DFT results

K4Au2BiAs [Amm2] was studied in r²SCAN+rVV10, where its hole mass (along c) equals 1.5 m_e, its hole mass (along a) equals 1.6 m_e and its hole mass (along b) equals 3.6 m_e.

Within AMSET without the carriers' screening of phonons (r²SCAN's bands fitted to HSE06's, with spin-orbit coupling), chalcopyrite GaAs$_{0.5}$P$_{0.5}$ [I$\bar{4}$2d, No. 122] is found to have a share of polar phonons in the pure crystal's scattering of holes at 600 K of 87 %, a ratio of the best axis's peak power factor with holes at 600 K by AMSET to the worst axis's at that doping of 1.0, a peak power factor with holes at 600 K by AMSET along the best axis of 43.2 μW/(cm K²), a conductivity with 10¹⁹ holes per cm³ at 600 K by AMSET of 101 S/cm and a mobility with 10¹⁹ holes per cm³ at 600 K by AMSET of 63 cm²/(V s).

AgGa4P3Se2 [P2] was studied in r²SCAN+rVV10, where its theoretical least direct gap equals 1.23 eV.

Within DFT (r2SCAN), Ni8Pt6Ga [P-1] is found to have a sizes of spin moments (with spin-orbit coupling, Pt) of 0.29 μB and a net spin moment (with spin-orbit coupling) of 7.61 μB per formula unit.